- La2O6W (P212121), at T = 300 K: r2SCAN frequency at 50% cumulative lattice thermal conductivity for 100 nm grains 45 cm-1, frequency at 90% cumulative lattice thermal conductivity for 100 nm grains 144 cm-1
- AgGeLiTe4Zn (I-4): PBEsol incompressibility 38 GPa
- C6H14N2 (P21/c): r2SCAN+rVV10 shifted to the HSE06 gap refractive index in the long-wavelength limit 1.62, optical permittivity ε_opt 2.62, index of refraction n for 589 nm light 1.63, birefringence Δn at long wavelengths 0.039, optical birefringence at 589 nm 0.048, ν_d 52
- La3Pd4P4 (Immm): r2SCAN CIE 1976 lightness 71, C* (CIELAB color) 5